Calculations on cristobalite-type GeO₂ (P4₁2₁2, tetragonal) with SevenNet-l3i5+D3(BJ) (machine-learned potential) yield a unit cell volume (Z = 4) of 175.0 Å³ and a volume per atom of 14.59 Å³.
With r2SCAN+rVV10, we obtain for Y5Hf3N8 (R-3m) a unit cell volume (hexagonal axes) of 632.6 Å³ and a number of formula units Z of 3.
With SevenNet-l3i5 (machine-learned potential), we obtain for hexagonal RbKNaSb (P6₃mc, hexagonal) a unit cell volume of 321.3 Å³ and a number of atoms in the cell of 8.
With GGA-PBEsol, we obtain for orthorhombic TaNb₅Cd₃Ag (Amm2, orthorhombic) a unit cell volume of 364.9 Å³, a number of atoms in the cell of 20 and a volume per atom of 18.24 Å³.
With GGA-PBEsol, we obtain for tetragonal TiNbCd₈ (P4/m, tetragonal) a unit cell volume of 197.4 Å³, a number of formula units Z of 1 and a volume per atom of 19.74 Å³.
With SevenNet-0 (machine-learned potential), we obtain for trigonal WTiN₂ (P-3m1, trigonal) a unit cell volume (Z = 1) of 39.90 Å³.
With r2SCANh, we obtain for monoclinic BaTe₄O₉ (C2/c, monoclinic) a unit cell volume of 1908 Å³ and a number of formula units Z of 8.
Calculations on Li2AgAu (Fm-3m) with r²SCAN yield a unit cell volume of 241.1 Å³ and a number of formula units Z of 4.
Calculations on tetragonal Mg₂TiO₄ (I4/mmm, tetragonal) with MACE-MPA-0 (machine-learned potential) yield a unit cell volume (14 atoms) of 160.5 Å³.
Calculations on BaTiO3 (I4/m) with r²SCAN yield a unit cell volume of 610.6 Å³ and a number of formula units Z of 8.
Calculations on hexagonal ZrS (P-62m, hexagonal) with OFR2 yield a unit cell volume (6 atoms) of 116.9 Å³ and a volume per atom of 19.49 Å³.
With HSEsol, we obtain for monoclinic Na₂ThS₃ (C2/c, monoclinic) a unit cell volume (24 atoms) of 561.1 Å³.
Calculations on monoclinic GaTcI₄Cl₃ (P2₁/m, monoclinic) with r2SCAN+rVV10 yield a unit cell volume of 574.6 Å³ and a number of formula units Z of 2.
Calculations on orthorhombic Cs₄SnPbSb₄ (I222, orthorhombic) with mBEEF yield a unit cell volume (20 atoms) of 998.7 Å³.
Calculations on rhombohedral BaCoS₂O₈ (R-3, rhombohedral) with GGA-PBEsol yield a unit cell volume (hexagonal axes, 36 atoms) of 445.7 Å³.
With PET-OMAD-S (machine-learned potential), we obtain for tetragonal ZnO (I4/m, tetragonal) a unit cell volume of 224.5 Å³ and a number of formula units Z of 8.
With r2SCAN+rVV10, we obtain for rhombohedral CsCd₄Sb₃ (R-3m, rhombohedral) a unit cell volume (hexagonal axes, 24 atoms) of 782.4 Å³ and a volume per atom of 32.60 Å³.
With PET-OMat-S (machine-learned potential), we obtain for trigonal GeSi₂ (P-3m1, trigonal) a unit cell volume of 128.3 Å³ and a number of formula units Z of 2.
Calculations on orthorhombic Ce₂O₂Cl₅ (Cmmm, orthorhombic) with r2SCAN+D3(BJ)-ATM yield a unit cell volume (Z = 2) of 480.7 Å³.
With r²SCAN, we obtain for monoclinic NbMo₄PtAl₂ (Pm, monoclinic) a unit cell volume of 124.1 Å³ and a number of atoms in the cell of 8.
Calculations on monoclinic Rh₅Bi₈ (C2/m, monoclinic) with r2SCAN+rVV10 yield a unit cell volume of 610.0 Å³ and a number of atoms in the cell of 26.
Calculations on Sr2FeTaO6 (P4/mbm) with r2SCAN+U yield a unit cell volume of 250.6 Å³ and a number of formula units Z of 2.
With GGA-PBEsol, we obtain for rhombohedral CdIn₂SnO₆ (R3, rhombohedral) a unit cell volume (hexagonal axes, Z = 3) of 385.0 Å³ and a volume per atom of 12.83 Å³.
With PET-OMAD-S (machine-learned potential), we obtain for trigonal Mg₄WSiO₈ (P3m1, trigonal) a unit cell volume of 156.0 Å³ and a number of formula units Z of 1.